Crystal; Space group; System; Functional; Remark; Result
Y4RuSe3; Cmmm; -; r2SCAN; -; "ε′(633 nm) 10; imaginary part of the dielectric function at 633 nm 6.2"
CoNiCuAl₃; P4mm, #99; Au incorporated on the Ni sublattice, 1/4 substitution; HSE12; -; "density of electronic states g(E) within roughly 0.4 eV on either side of the Fermi level 0.222 states/eV per atom; spin polarization around the Fermi energy -20.91 %; total spin moment ms of the cell 4.454 Bohr magnetons; largest atomic spin magnetic moment 1.506 Bohr magnetons"
TiMo4Co3; R-3m; j: 0.45, double counting: fixed, kelvin: 600; PBEsol+DMFT at 600 K with J = 0.45 eV and a fixed double counting, paramagnetic; -; "theoretical paramagnetic-phase band gap from dynamical mean-field theory 0.0 eV; DMFT mass renormalization 1.60; DMFT electronic specific heat coefficient per formula unit 64.2 mJ/(mol K²); largest screened local moment along one axis from paramagnetic DMFT 0.60 Bohr magnetons; maximum instantaneous local moment along a single axis (DMFT) 1.77 Bohr magnetons"
LiSr3FeO6; R-3c; -; r²SCAN+U shifted to the HSE06 gap; -; "optical absorption edge at 1 μm⁻¹ (direct transitions only) 2.89 eV; theoretical onset energy in excess of the band gap Eg 0.16 eV; optical absorption edge at 10 μm⁻¹ (direct transitions only) 3.03 eV; α_direct at λ = 589 nm 0.00 per μm; ideal solar cell efficiency for a 0.5 μm thick absorber with direct absorption only 5.8 %"
TmTa₂B₆; P6/mmm, #191; -; isotropic Eliashberg theory in r²SCAN; -; superconducting Tc within the isotropic approximation to Eliashberg theory 0.5 K
Fm-3m Cu(100) on Fm-3m MgSe(100); -; -; r²SCAN+rVV10; this method failed a lab check: work of separation; work of separation 1.03 J/m^2
Pd₂Ge; P31m, #157; Bi incorporated on the Pd sublattice (11-fold site), 1/18 substitution; PET-OMAD-S (machine-learned potential); -; substitution energy E_sub 1.8 eV
Au₄GeP₁₀; R3m, #160; -; r2SCAN; -; "ε′(633 nm) 16; imaginary part of the dielectric function at 633 nm 13"
ordered Sn₀.₅Si₂.₅N₄; F4̄3m, #216; -; rev-vdW-DF2; -; mh* (harmonic average over directions) 0.886 m_0
amorphous SrTiO3; -; H on O's site; HSE06; "this method failed its lab check; a learned potential made the glass"; site-to-site standard deviation of the ε(+1/0) transition level relative to the valence band maximum 0.15 eV
chalcopyrite MgGeP₂(100) deposited on cubic AlP(100), coincidence cell 2; -; -; r²SCAN+rVV10 with dielectric-dependent hybrid r²SCAN band edges; not checked against measurements; "valence band offset of the film with respect to the substrate 0.24 eV; conduction band offset of the film with respect to the substrate -0.04 eV"
Y2S2BrI; Pmm2; -; r²SCAN+D3(BJ); -; average electron effective mass 0.72 m_0